Computed values

1. CaCuVTe3 (P21/m): r²SCAN+rVV10 size of the Cu NMR quadrupolar coupling CQ 6.46 MHz, highest Cu NQR frequency 3.27 MHz, main component Vzz of the EFG tensor at V 1.94 ×10²¹ V/m², quadrupole asymmetry parameter for vanadium 0.59, size of the V NMR quadrupolar coupling CQ 2.44 MHz, highest V NQR frequency 0.504 MHz